DFT results

| crystal | space group | theory | result |
|---|---|---|---|
| CoNi | P4/nmm | r2SCAN meta-GGA | ΔE_hull 27 meV atom⁻¹; energy of cohesion 4.69 eV atom⁻¹; density of states at the Fermi level 0.83 per eV per atom; γ_band 3.94 mJ/(mol K²); density 9.20 g/cc |
| rhombohedral intermetallic Y2Mg2Zn15 | No. 166 | r2SCAN meta-GGA | ΔE_hull 12 meV atom⁻¹; energy of cohesion 2.04 eV atom⁻¹; density of states at the Fermi level 0.23 per eV per atom; γ_band 10.5 mJ/(mol K²); density 6.58 g/cc |
| tetragonal vanadium copper silicide VCuSi2 | No. 129 | r2SCAN meta-GGA | ΔE_hull 32 meV atom⁻¹; energy of cohesion 4.80 eV atom⁻¹; density of states at the Fermi level 0.18 per eV per atom; γ_band 1.64 mJ/(mol K²); density 5.66 g/cc |
| monoclinic intermetallic Zr4Co2In3Ga2 | No. 10 | r2SCAN meta-GGA | ΔE_hull 47 meV atom⁻¹; energy of cohesion 4.54 eV atom⁻¹; density of states at the Fermi level 0.37 per eV per atom; γ_band 9.7 mJ/(mol K²); density 7.64 g/cc |
| monoclinic intermetallic Ba4PdBi | No. 15 | r2SCAN meta-GGA | ΔE_hull 81 meV atom⁻¹; energy of cohesion 3.08 eV atom⁻¹; density of states at the Fermi level 0.65 per eV per atom; γ_band 9.18 mJ/(mol K²); density 5.03 g/cc; ΔEf with SOC -0.649 eV atom⁻¹ |
| tetragonal lanthanum scandium zinc oxide La2ScZnO | No. 123 | r2SCAN meta-GGA | ΔE_hull 84 meV atom⁻¹; energy of cohesion 4.60 eV atom⁻¹; density of states at the Fermi level 0.82 per eV per atom; γ_band 9.70 mJ/(mol K²); density 5.88 g/cc |
| hexagonal lanthanum palladium gold germanide La2PdAuGe2 | No. 187 | r2SCAN meta-GGA | ΔE_hull 7 meV atom⁻¹; energy of cohesion 4.85 eV atom⁻¹; density of states at the Fermi level 0.34 per eV per atom; γ_band 4.80 mJ/(mol K²); density 8.49 g/cc; ΔEf with SOC -1.002 eV atom⁻¹ |
| Zr2RuGa3 | P63/mmc | r2SCAN meta-GGA | ΔE_hull 26 meV atom⁻¹; energy of cohesion 5.02 eV atom⁻¹; density of states at the Fermi level 0.53 per eV per atom; γ_band 7.50 mJ/(mol K²); density 8.17 g/cc |
| triclinic intermetallic MgPd2Au3 | No. 2 | r2SCAN meta-GGA | ΔE_hull 55 meV atom⁻¹; energy of cohesion 3.71 eV atom⁻¹; density of states at the Fermi level 0.31 per eV per atom; γ_band 4.38 mJ/(mol K²); density 13.93 g/cc; ΔEf with SOC -0.352 eV atom⁻¹ |
| tetragonal strontium copper silver antimonide SrCuAgSb2 | No. 119 | r2SCAN+rVV10 | ΔE_hull 103 meV atom⁻¹; energy of cohesion 3.39 eV atom⁻¹; density of states at the Fermi level 0.38 per eV per atom; γ_band 4.50 mJ/(mol K²); density 6.80 g/cc; ΔEf with SOC -0.418 eV atom⁻¹ |
| cubic intermetallic VSn4 | No. 229 | r2SCAN meta-GGA | ΔE_hull 81 meV atom⁻¹; energy of cohesion 3.51 eV atom⁻¹; density of states at the Fermi level 0.38 per eV per atom; γ_band 4.45 mJ/(mol K²); density 6.83 g/cc; ΔEf with SOC 0.031 eV atom⁻¹ |
| CaPdAuBi | F-43m | r2SCAN meta-GGA | ΔE_hull 132 meV atom⁻¹; energy of cohesion 3.52 eV atom⁻¹; density of states at the Fermi level 0.32 per eV per atom; γ_band 3.00 mJ/(mol K²); density 10.57 g/cc; ΔEf with SOC -0.514 eV atom⁻¹ |
| monoclinic scandium tantalum carbide Sc5TaC4 | No. 12 | r2SCAN meta-GGA | ΔE_hull 0.0 meV atom⁻¹; energy of cohesion 6.53 eV atom⁻¹; density of states at the Fermi level 0.31 per eV per atom; γ_band 7.4 mJ/(mol K²); density 5.07 g/cc; ΔEf with SOC -0.678 eV atom⁻¹ |
| tetragonal lanthanum iron cobalt silicide La2FeCoSi2 | No. 115 | r2SCAN meta-GGA | ΔE_hull 59 meV atom⁻¹; energy of cohesion 4.98 eV atom⁻¹; density of states at the Fermi level 0.46 per eV per atom; γ_band 6.42 mJ/(mol K²); density 6.15 g/cc |
| monoclinic scandium hafnium titanium nitride ScHf2TiN4 | No. 10 | r2SCAN meta-GGA | ΔE_hull 33 meV atom⁻¹; energy of cohesion 7.06 eV atom⁻¹; density of states at the Fermi level 0.30 per eV per atom; γ_band 5.68 mJ/(mol K²); density 9.50 g/cc; ΔEf with SOC -1.986 eV atom⁻¹ |
| monoclinic intermetallic Zr3PtGa3 | No. 12 | r2SCAN meta-GGA | ΔE_hull 42 meV atom⁻¹; energy of cohesion 5.30 eV atom⁻¹; density of states at the Fermi level 0.47 per eV per atom; γ_band 7.84 mJ/(mol K²); density 8.65 g/cc; ΔEf with SOC -0.835 eV atom⁻¹ |